First-principles data

With r2SCAN+rVV10, we obtain for Ag4 Te4 Ti1 (space group I4̄2m, tetragonal) (T = 300 K) a median MFP of heat-carrying phonons of 36 nm, a median speed of heat-carrying phonons of 1.2 km/s and a median relaxation time τ of the heat carriers of 28 ps.
Calculations on Na1 O2 Tl1 (space group R3̄m, rhombohedral) (T = 300 K) with r2SCAN yield a median MFP of heat-carrying phonons of 20 nm, a median speed of heat-carrying phonons of 2.4 km/s and a median relaxation time τ of the heat carriers of 7.0 ps.
Calculations on D03 TaW₃ (T = 300 K) with r2SCAN yield a median MFP of heat-carrying phonons of 170 nm, a median speed of heat-carrying phonons of 2.5 km/s and a median relaxation time τ of the heat carriers of 56 ps.
With r2SCAN+rVV10, we obtain for Ba2 Bi2 Mg1 (space group Cmc2₁, orthorhombic) (T = 300 K) a median MFP of heat-carrying phonons of 25 nm, a median speed of heat-carrying phonons of 1.3 km/s and a median relaxation time τ of the heat carriers of 18 ps.
With r2SCAN+rVV10, we obtain for rock-salt SrSe (space group Fm-3m) (at 600 K) a median MFP of heat-carrying phonons of 19 nm, a median speed of heat-carrying phonons of 2.2 km/s and a median relaxation time τ of the heat carriers of 7.2 ps.
With r2SCAN+U, we obtain for Cr2 O6 Sc1 V1 (space group R3, rhombohedral) (T = 300 K) a median MFP of heat-carrying phonons of 60 nm, a median speed of heat-carrying phonons of 4.3 km/s and a median relaxation time τ of the heat carriers of 12 ps.
With r2SCAN+U, we obtain for BaMoSbO6 (space group P312) (at 300 K) a median MFP of heat-carrying phonons of 14 nm, a median speed of heat-carrying phonons of 2.5 km/s and a median relaxation time τ of the heat carriers of 6.4 ps.
With r2SCAN, we obtain for Ba1 Cl1 H1 (space group P4/nmm, tetragonal) (T = 300 K) a median MFP of heat-carrying phonons of 16 nm, a median speed of heat-carrying phonons of 1.9 km/s and a median relaxation time τ of the heat carriers of 9.2 ps.
Calculations on monoclinic double perovskite Sr₂HoNbO₆ (T = 300 K) with r2SCAN yield a median MFP of heat-carrying phonons of 20 nm, a median speed of heat-carrying phonons of 2.8 km/s and a median relaxation time τ of the heat carriers of 6.8 ps.
Calculations on B1 Ca1 O4 Y1 (space group Pnma, orthorhombic) (T = 300 K) with r2SCAN yield a median MFP of heat-carrying phonons of 22 nm, a median speed of heat-carrying phonons of 3.1 km/s and a median relaxation time τ of the heat carriers of 6.0 ps.
Calculations on r-BS (space group R-3m) (at 600 K) with r2SCAN+rVV10 yield a median MFP of heat-carrying phonons of 100 nm, a median speed of heat-carrying phonons of 5.4 km/s and a median relaxation time τ of the heat carriers of 16 ps.
Calculations on Ag1 Au1 S2 (space group C2/m, monoclinic) (T = 300 K) with r2SCAN+rVV10 yield a median MFP of heat-carrying phonons of 10 nm, a median speed of heat-carrying phonons of 1.8 km/s and a median relaxation time τ of the heat carriers of 5.7 ps.